Formula & Symmetry & Functional & Result \\
\hline
WSi3C4 & P3m1 & DFT (PBEsol) & unit-cell volume 87.57 Å³; number of formula units Z 1; volume per atom 10.95 Å³ \\
Pt2Ge2TeS & P21 & r2SCAN meta-GGA & unit-cell volume (12 atoms) 229.1 Å³ \\
Sr$_2$AlSiO$_6$ & #225 & r2SCAN meta-GGA & unit-cell volume (Z = 4) 414.4 Å³ \\
RhPtBe$_4$ & #22 & r2SCAN meta-GGA & unit-cell volume 243.4 Å³; number of formula units Z 4 \\
AlBN$_2$ & #25 & r²SCAN+rVV10 & unit-cell volume 85.91 Å³; number of atoms in the cell 8 \\
spinel FeCr$_2$O$_4$ & - & MACE-MPA-0 (machine-learned potential) & unit-cell volume (56 atoms) 624.0 Å³ \\
Pb$_2$GeS$_3$ & #156 & MACE-MPA-0 (machine-learned potential) & unit-cell volume (12 atoms) 298.1 Å³ \\
SrLaAuSTe2 & Cmcm & r²SCAN+rVV10 & unit-cell volume (24 atoms) 692.1 Å³ \\